Computed values

With r2SCAN+rVV10, we obtain for B1 CaPo (at 300 kelvin) a 50% quantile of the κ_L-weighted phonon frequency distribution for a 100 nm grain size of 53 1/cm and a 90% quantile of the κ_L-weighted phonon frequency distribution for a 100 nm grain size of 72 1/cm.

With PET-MAD-S 1.6 (machine-learned potential), we obtain for Cs3AuI2 (space group I4/mmm) a shear modulus (VRH average) of 4.96 GPa, a Young's modulus E in the Hill approximation of 12.65 GPa, an elastic stiffness coefficient c11 of 15.94 GPa, an elastic stiffness coefficient c12 of 10.13 GPa, an elastic stiffness coefficient c13 of 1.71 GPa and an elastic stiffness coefficient c33 of 24.77 GPa.

Calculations on holes in Ag2HgSnTe2Se2 (space group C2) with r2SCAN+SOC (remark: The undoped crystal's own electrons and holes change the coefficient by 10 μV/K or more up to 10¹⁹ per cm³ at 300 K, up to 10¹⁹ at 600 K and up to 10²⁰ at 900 K, and the second set's often at heavier doping and lower temperature too. Those values, of which some even have their sign reversed, hang on the gap, and on giving electrons and holes the same relaxation time. r2SCAN usually makes a gap too narrow. HSE06 gives these bands a gap of 0.32 eV) yield a S (300 K, doping 1e+18 cm⁻³) of -12 μV K⁻¹, a S (300 K, doping 1e+19 cm⁻³) of 226 μV K⁻¹, a S (300 K, doping 1e+20 cm⁻³) of 124 μV K⁻¹ and a S (300 K, doping 1e+21 cm⁻³) of 50 μV K⁻¹.

Calculations on TiO2(H) with HSE06 yield a calculated smallest valence-to-conduction band gap at the same k-point of 4.247 eV. As measured, TiO2 (anatase, I41/amd) has a smallest direct gap of 3.5 eV.

Calculations on SrHg2Sn2 (space group C2/m) with r2SCAN+SOC (remark: The undoped crystal's own electrons and holes change the coefficient by 10 μV/K or more up to 10²¹ per cm³ at 300 K, up to 10²¹ at 600 K and up to 10²¹ at 900 K, and the second set's often at heavier doping and lower temperature too. Those values, of which some even have their sign reversed, hang on the overlap, and on giving electrons and holes the same relaxation time. r2SCAN can close a real gap) yield a 300 K conductivity-to-relaxation-time ratio (undoped) of 140 ×10¹⁸ per Ω m s, a 600 K conductivity-to-relaxation-time ratio (undoped) of 140 ×10¹⁸ per Ω m s and a 900 K conductivity-to-relaxation-time ratio (undoped) of 140 ×10¹⁸ per Ω m s.

Calculations on ScIn2VO6 (space group R3) (at 600 kelvin) with r2SCAN+U yield a κ_L along a of 3.3 W/(m·K), a lattice thermal conductivity along the b axis of 3.3 W/(m·K) and a c-axis lattice thermal conductivity of 3.3 W/(m·K).

With r2SCAN+rVV10, we obtain for LaPtBi2 (space group P4/nmm) a product of resistivity and electron mean free path along the least favourable axis of 29.8 ×10⁻¹⁶ Ω m².

Calculations on Mg2Cd3S4Se (space group R3m) (+1.5% (10-10) biaxial strain, out-of-plane dimension fixed) with HSE06 yield a mean NN distance of 2.536 angstrom, a shortest S nearest-neighbour distance of 2.478 angstrom and a largest S–ligand distance in the first coordination shell of 2.580 angstrom.

Calculations on the (111) PbHf15O32 surface (space group P1) with r2SCAN yield a surface energy σ of 1.45 J m-2.

Calculations on C11H19Cl2FeN2PS (space group P-1) with r2SCAN+rVV10 yield a m_e* at 11° from a of 49 m0.

With r2SCAN, we obtain for Na3Fe2S4 (space group Pnma) a mean Fe spin magnetic moment including the spin polarization it induces of 4.18 μ_B.

Calculations on Sc3AuGe3 (space group C2/m) with r2SCAN yield an interband imaginary permittivity ε″ at 3 eV of 15 and an interband imaginary permittivity ε″ at 5 eV of 10.

Calculations on In0.77Zn0.23O1.385 glass with r2SCAN+rVV10 (remark: a learned potential made the glass; this method failed its lab check; its conductivities tend to be low) yield a thermal conductivity (Allen-Feldman, 300 K) of 0.798 W/(m·K) and a thermal diffusivity (300 K) of 0.315 mm²/s.

Calculations on Rb2LiLuSb2 (space group Ibam) with r2SCAN+rVV10 shifted to the HSE06 gap yield a refractive index for 589 nm light polarised parallel to the a-axis of 2.94, an index of refraction for b-polarized light (589 nm) of 2.80 and a refractive index at 589 nm for light polarized along c of 3.22.

With r2SCAN, we obtain for BaCa2Au2 (space group Cmc21) a DOS at E_F with SOC of 0.60 per eV per atom.

With r2SCAN, we obtain for Si2P2H7 (space group P-1) a calculated energy band gap of 3.22 eV.

Calculations on BiGaS3 (space group P21/m) with PBEsol yield a bulk modulus of 22 GPa.

Calculations on FrTlPb (space group Cm) with r2SCAN yield a formation energy from the elements of -0.23 eV atom⁻¹.

Calculations on Pd9CuSn2 (space group P4/mmm) (under uniaxial strain of +2% in the [110] direction, other dimensions fixed) with r2SCAN yield a mean NN distance of 2.774 angstrom, a shortest Sn nearest-neighbour distance of 2.805 angstrom and a largest Sn–ligand distance in the first coordination shell of 2.878 angstrom.

With r2SCAN+SOC, we obtain for Lu substituting for Y (8-fold site) in Y5Ge3O (space group P63/mcm) (1 in 20) an electronic DOS in a window of about ±0.4 eV centered on the Fermi energy of 0.378 states/eV per atom.

With r2SCAN, we obtain for CsIn(TeO3)BrCl (space group P21/c) (temperature: 300) a highest principal lattice thermal conductivity (LTC) at 300 K from an r2SCAN phonon BTE calculation of 0.92 W/(m·K), an isotope-pure κ_ph at T = 300 K, averaged over directions (BTE, r2SCAN) of 0.56 W/(m·K), a τ_4ph⁻¹/τ_tot⁻¹ for heat-carrying modes (r2SCAN-BTE, T = 300 K) of 15.1 %, a Λ_50 at 300 K (phonon BTE, r2SCAN) of 8.4 nm, a r2SCAN-BTE κ_l ∥ a at 300 K of 0.42 W/(m·K) and a κ_ph(300 K) parallel to b from the Peierls–Boltzmann equation at the r²SCAN level of 0.92 W/(m·K).

Calculations on a neutral carbon-site vacancy in YAl3C3 (space group P63/mmc) (4f site at (1/3, 2/3, 0.09), C-rich limit) with r2SCAN yield a formation energy without structural relaxation of 2.38 eV and a change in total magnetic moment of 0.0 μ_B.

Calculations on In2SiO5 (space group Pnnm) with r2SCAN yield a theoretical density of 4.90 g/cm3, an energy above the lowest-energy combination of other phases of 71 meV per atom and a cohesive energy of 5.19 eV atom⁻¹.

With r2SCAN, we obtain for Rh4GeSi3 (space group Pm) a formation energy from the elements of -0.77 eV atom⁻¹.

With HSE06, we obtain for a rhodium-for-aluminum substitution in Zr0.1818Al0.1818O0.6364 glass (site average) (remark: this method missed its lab check; a learned potential made the glass) a vertical defect level above E_v, charge state +1 to 0 of 2.59 eV, a vertical charge transition level below the CBM, charge +1 to 0 of 2.69 eV, a vertical defect level above E_v, charge state 0 to +1 of 0.53 eV, a vertical charge transition level below the CBM, charge 0 to +1 of 4.75 eV, a vertical defect level above E_v, charge state 0 to -1 of 4.37 eV and a vertical charge transition level below the CBM, charge 0 to -1 of 0.90 eV.

With r2SCAN, we obtain for TaW (space group Imma) a F_vib(50 K) of 28 meV per atom, a F_vib(100 K) of 24 meV per atom, a F_vib(200 K) of 5 meV per atom, a F_vib(298 K) of -25 meV per atom, a F_vib(600 K) of -162 meV per atom and a F_vib(1000 K) of -403 meV per atom.

Calculations on Cu2Ga2SO3 (space group Cm) with PBEsol yield a minimum optical phonon frequency ω_min at the Γ point (imaginary modes negative) of 70.08 1/cm.

Calculations on K10O3Br4 (space group I4/mmm) with r2SCAN+rVV10 yield a m_e* (DOS) of 0.41 m0, an effective density of states in the conduction band at 300 K of 6.7e+18 per cm³, a spacing of the two lowest CBs of 0.36 eV, a hole effective mass of 2.0 m0, an effective hole mass for density of states calculations of 4.8 m0 and an effective valence band density of states (300 K) of 2.7e+20 per cm³.

With r2SCAN+U, we obtain for Co2SiO4 (space group Fd-3m) an average self-force constant of Co of 190 N/m, an average self-force constant of Si of 626 N/m and an average self-force constant of O of 267 N/m.

Calculations on hydrogen in an interstitial position in La3CoWO6S3 (space group P63/m) with r2SCAN with HSE06 band edges (remark: further charges may be stable) yield a (1-/1+) charge transition level above the VBM of 1.43 eV and a (1-/1+) charge transition level below the CBM of 0.55 eV.

With r2SCAN+rVV10, we obtain for Ag2MgSiTe4 (space group I-42m) an energy separation ΔE to the next valence band of 0.00 eV.

Calculations on Y6Ni2Sb (space group Immm) with r2SCAN yield a Bader partial charge averaged over Y sites of 1.09 e, a Bader partial charge averaged over Ni sites of -2.17 e and a Bader partial charge averaged over Sb sites of -2.21 e.